First-principles data

NaNbO2 (R3m) by PBEsol -> unit-cell volume (hexagonal axes, 12 atoms) 130.9 Å³, volume per atom 10.91 Å³
hcp gold by revPBE+D3(BJ) -> unit-cell volume (2 atoms) 33.88 Å³, volume per atom 16.94 Å³
Co2Hf2NbN5 (P1) by r2SCAN -> unit-cell volume (Z = 2) 217.8 Å³
rock-salt SrSe (Fm-3m) by r²SCAN+D3(BJ) -> unit-cell volume (8 atoms) 243.0 Å³
Cd$_3$Zn$_3$Se$_2$Te$_4$ (Cm) by PBEsol -> unit-cell volume 694.5 Å³, number of formula units Z 2, volume per atom 28.94 Å³
FeRuSrGe2 (F222, #22) by MACE-MPA-0 (machine-learned potential) -> unit-cell volume 386.9 Å³, number of atoms in the cell 20
FeB-type titanium monosilicide by PBEsol -> unit-cell volume 116.0 Å³, number of atoms in the cell 8, volume per atom 14.50 Å³
RuAl (P42/mmc) by PBEsol -> unit-cell volume 111.1 Å³, number of formula units Z 4, volume per atom 13.88 Å³
mohite (dicopper tin trisulfide) by MACE-MPA-0 (machine-learned potential) -> unit-cell volume (Z = 4) 488.6 Å³, volume per atom 20.36 Å³
Sc$_8$C$_5$ (C2/m) by r²SCAN+rVV10 -> unit-cell volume (Z = 2) 420.4 Å³
YCuAg (Cmcm) by HSE06 -> unit-cell volume 241.8 Å³, number of formula units Z 4
K$_2$TaNbO$_6$ (R3m) by PBEsol -> unit-cell volume (hexagonal axes) 386.7 Å³, number of formula units Z 3
CsPbI3 (Cmcm) by HSE06 -> unit-cell volume (Z = 4) 954.9 Å³
Bi$_2$Os$_2$O$_7$ pyrochlore by r2SCAN -> unit-cell volume (88 atoms) 1120 Å³, volume per atom 12.73 Å³
GaAlSb$_2$ (Cm) by PET-MAD-S 1.6 (machine-learned potential) -> unit-cell volume 233.9 Å³, number of atoms in the cell 8
C14H14N4S4 (C2/c) by r²SCAN+rVV10 -> unit-cell volume (Z = 4) 1583 Å³, volume per atom 10.99 Å³
Pb$_2$PaCl$_8$ (C2/m) by r²SCAN+rVV10 -> unit-cell volume (Z = 2) 676.5 Å³, volume per atom 30.75 Å³
C$_{10}$H$_{12}$Cl$_2$N$_2$ (P2$_1$/c) by r²SCAN+rVV10 -> unit-cell volume 513.8 Å³, number of atoms in the cell 52, volume per atom 9.880 Å³
YZrGe (P4/nmm) by r²SCAN+rVV10 -> unit-cell volume 137.9 Å³, number of formula units Z 2
ZrSn$_3$O$_8$ (P3m1) by PBE+U -> unit-cell volume (Z = 1) 368.0 Å³
WMoS$_4$ (P$\bar{6}$m2) by LDA -> unit-cell volume (6 atoms) 102.8 Å³, volume per atom 17.13 Å³
Ir$_5$Co (P4/mmm) by PBEsol -> unit-cell volume (Z = 1) 80.72 Å³
CaScMg (P4/nmm) by r2SCAN -> unit-cell volume (6 atoms) 176.3 Å³
K$_3$H$_2$(OH) (Cm) by rev-vdW-DF2 -> unit-cell volume 262.5 Å³, number of formula units Z 2